Computed values

formula; theory; cohesion energy [eV atom⁻¹]
jadarite B3HLiNaO8Si; r²SCAN+rVV10; 5.98